Computed values

At the HSE06 hybrid DFT level, TlHg₂Br (space group Cmcm) shows a calculated electronic band gap E_g with SOC included of 0.00 eV.
According to r2SCAN meta-GGA, RuTiAs (space group P6̄2m) has a ħω_p of 2.56 eV, a root-mean-square Fermi velocity of 1.85 ×10⁵ m/s, a ρλ of 15.5 ×10⁻¹⁶ Ω m², a smallest principal plasma frequency of 1.74 eV, a largest principal value of ω_p of 3.68 eV and a best-axis ρλ of 7.66 ×10⁻¹⁶ Ω m².
At the r2SCAN meta-GGA level, Ba5Y8Zn4O21 (space group I4/m) shows a VB1–VB2 splitting of 0.01 eV.
At the r2SCAN meta-GGA level, CrNiPt2 (space group P4/mmm) shows a reflectance (λ = 450 nm) of 64 %, a reflectance (λ = 550 nm) of 60 %, a reflectance (λ = 633 nm) of 54 % and a reflectance (λ = 650 nm) of 54 %.
According to GGA-PBEsol, substitutional aluminum on the silicon site (AlSi) (site 4 of 5) in Sn₅Ge₂Si₅ (space group Pm) (10% Al-doped) has a density of electronic states g(E) within roughly 0.4 eV on either side of the Fermi level of 0.170 states/eV per atom.
At the r2SCAN+U level, NiCaF₅ (space group C2/c) shows a net magnetization of 0.00 μ_B/atom.
At the r2SCAN+rVV10 shifted to the HSE06 gap level, Tl2AcPuS4 (space group P2/m) shows a calculated absorption threshold measured from the band-gap energy of 0.44 eV, a direct absorption onset at α = 10 μm⁻¹ of 2.96 eV, a linear absorption coefficient (direct transitions, 589 nm) of 0.00 per μm and an ideal solar cell efficiency for a 0.5 μm thick absorber with direct absorption only of 7.2 %.
At the r2SCAN meta-GGA level, Mn₆ErGe₆ (space group P6/mmm) shows an average Bader charge of Er of 1.54 e, an average Bader charge of Mn of 0.26 e and an average Bader charge of Ge of -0.52 e.
According to r2SCAN+rVV10, P42/nmc Nb4O5(100) on P3121 GaPO4(10-12) has a minimum atom–atom distance between film and substrate of 1.99 Å and an interface dipole Δ of -1.82 eV.
At the r2SCAN+rVV10 level, MnH2C6O4S (space group C2/c) shows a monolayer thickness excluding van der Waals radii of 11.16 Å, a basal spacing of the crystal of 13.13 Å and a shortest interlayer contact distance d_min of 3.19 Å.
At the r2SCAN+U shifted to the HSE06 gap level, VNbO₄ (space group P2/c) shows a direct absorption onset at α = 1 μm⁻¹ of 2.95 eV, a calculated absorption threshold measured from the band-gap energy of 0.11 eV, a direct absorption onset at α = 10 μm⁻¹ of 3.20 eV, a linear absorption coefficient (direct transitions, 589 nm) of 0.00 per μm and an ideal solar cell efficiency for a 0.5 μm thick absorber with direct absorption only of 5.1 %.
According to GGA-PBEsol, a neutral strontium vacancy defect (VSr) in Ga₂Rh₂Sr (space group I4/mmm) (25-atom host supercell, chemical potentials taken from the elemental phases) has a formation energy E_f of 3.74 eV.